CuHg(SeO3)2 [P21/c]; HSE06, corrected for spin-orbit coupling; ΔHf: -0.69 eV atom⁻¹
In4I2BrCl [Cm]; GGA-PBEsol; ΔHf: -0.59 eV atom⁻¹